Computed values

Q: What does r2SCAN meta-GGA give for chalcopyrite BeSiP2?
A: The shortest Be–P distance is 2.17 angstrom and the shortest Si–P distance is 2.25 angstrom.

Task: estimate the DFT (PBEsol) result for Au3Ag2 (I4/mmm, #139).
Answer: wavenumber of the lowest-lying optical phonon at the Brillouin zone centre (negative if imaginary) 48.52 cm⁻¹

Q: What does r2SCAN with HSE06 band edges give for Va(Cd) in Cd2GeSiP4 (I-4, #82) (Wyckoff site 2c, atomic coordinates 0, 0.5, 0.25) (remark: further charges may be stable)?
A: The full width at half maximum of the emission band at room temperature for electron capture at charge +2 is 0.31 eV.

Q: What does r2SCAN meta-GGA give for amorphous ZrTiSiP (atomic ratio Zr:Ti:Si:P = 51:16:28:5) (remark: a learned potential made the glass)?
A: The resistivity ρ at room temperature (Kubo-Greenwood) is 208 micro-ohm cm.

Q: What does HSE06 hybrid DFT give for Ba2CaBi2 (Cmc21)?
A: The calculated band-gap energy is 1.36 eV.

Task: estimate the r2SCAN with HSE06 band edges result for Ni(Zr) in La4Zr3O12 (P1, #1) (1a (0.84, 0.7, 0.46)).
Answer: full width at half maximum of the emission band at room temperature for electron capture at charge -1 0.74 eV

Q: What does DSH give for Al5PAsSb3 (Imm2, #44)?
A: The calculated band-gap energy is 1.75 eV.

Q: What does r2SCAN+rVV10 with HSE06 band edges give for Li on Zn's site in CsTmZnTe3 (Cmcm) (in the growth that favours it most)?
A: The formation energy E_f of the defect with charge +1 for a Fermi level at the top of the valence band is 1.19 eV, the formation energy E_f of the defect with charge 0 for a Fermi level at the top of the valence band is 0.54 eV and the formation energy E_f of the defect with charge -1 for a Fermi level at the top of the valence band is 0.58 eV.